[r²SCAN] TiZrZn4O8 (No. 12): convex hull distance ΔE_hull = 76 meV/atom, cohesive energy Ec = 5.16 eV/atom, D_calc = 5.54 g/cc